DFT results

According to r²SCAN+U, Ba2CaYCo8O14 [P1, #1] has an elastic stiffness C11 of 153 GPa, an elastic stiffness C12 of 94.6 GPa, an elastic stiffness C13 of 79.8 GPa, an elastic stiffness C22 of 180 GPa, an elastic stiffness C23 of 90.3 GPa and an elastic stiffness C33 of 169 GPa.
At the r2SCAN level, CaP4O11 [P21/c] shows an elastic stiffness C11 of 36.0 GPa, an elastic stiffness C12 of 13.3 GPa, an elastic stiffness C13 of 24.0 GPa, an elastic stiffness C22 of 62.8 GPa, an elastic stiffness C23 of 21.6 GPa and an elastic stiffness C33 of 90.8 GPa.
At the r2SCAN level, YCu4Au [F-43m] shows an elastic stiffness C11 of 192 GPa, an elastic stiffness C12 of 99.8 GPa and an elastic stiffness C44 of 42.3 GPa.
At the r²SCAN+rVV10 level, Ba5Mg2Sb5F [Cmcm, #63] shows an elastic stiffness C44 of 22.4 GPa, an elastic stiffness C55 of 35.0 GPa and an elastic stiffness C66 of 25.8 GPa.
According to r2SCAN, ScFe5 [F-43m] has an elastic stiffness C11 of 214 GPa, an elastic stiffness C12 of 93.0 GPa and an elastic stiffness C44 of 74.5 GPa.
At the r2SCAN level, ZrTi3Si4 [Pm] shows an elastic stiffness C44 of 149 GPa, an elastic stiffness C55 of 98.6 GPa, an elastic stiffness C66 of 93.0 GPa, an elastic stiffness C15 of -4.3 GPa, an elastic stiffness C25 of 2.8 GPa and an elastic stiffness C35 of -5.3 GPa.
According to r2SCAN, Sr2AlSi3 [Imm2, #44] has an elastic stiffness C44 of 51.2 GPa, an elastic stiffness C55 of 44.3 GPa and an elastic stiffness C66 of 49.2 GPa.
At the r2SCAN level, Nd3Pt2 [R-3] shows an elastic stiffness C15 of -0.4 GPa.
At the r2SCAN level, LaNiC2 [Amm2, #38] shows an elastic stiffness C44 of 113 GPa, an elastic stiffness C55 of 81.1 GPa and an elastic stiffness C66 of 66.7 GPa.
According to r²SCAN+U+rVV10, Cr3O8 [C2/m, #12] has an elastic stiffness C44 of 29.9 GPa, an elastic stiffness C55 of 33.6 GPa, an elastic stiffness C66 of 34.2 GPa, an elastic stiffness C15 of 5.4 GPa, an elastic stiffness C25 of -8.1 GPa and an elastic stiffness C35 of 6.6 GPa.
According to r2SCAN, ZrVP [Pnma] has an elastic stiffness C11 of 331 GPa, an elastic stiffness C12 of 155 GPa, an elastic stiffness C13 of 90.0 GPa, an elastic stiffness C22 of 281 GPa, an elastic stiffness C23 of 116 GPa and an elastic stiffness C33 of 337 GPa.
At the r2SCAN level, NbON [C2/m] shows an elastic stiffness C44 of 46.4 GPa, an elastic stiffness C55 of 49.1 GPa, an elastic stiffness C66 of 56.2 GPa, an elastic stiffness C15 of -0.5 GPa, an elastic stiffness C25 of -4.6 GPa and an elastic stiffness C35 of -10.3 GPa.